Calculations on PH3BrCl3 (space group P1) (no spin) with r²SCAN+D4 yield a density of 2.32 g cm⁻³.

With r2SCAN, we obtain for tetragonal AlLuCaO4 (space group I4mm) a density of 6.64 g cm⁻³ and an atomisation energy per atom of 6.51 eV/atom.

Calculations on monoclinic osmium dioxide (space group P2_1/c) with r2SCAN yield a density of 11.70 g cm⁻³, an energy relative to competing phases of 15 meV/atom, an atomisation energy per atom of 5.63 eV/atom and an electronic DOS g(E_F) of 0.38 per eV per atom. Experimentally, OsO2 (P42/mnm) has a density of 11.37 g/cm³ (single crystal) and a cohesive energy of 5.47 eV per atom (heats of formation).

Calculations on Zr2Nb3Ga3Sn (space group P63/mcm) with PBE yield a density of 7.79 g cm⁻³, an energy relative to competing phases of 237 meV/atom, an atomisation energy per atom of 5.18 eV/atom and an electronic DOS g(E_F) of 0.74 per eV per atom.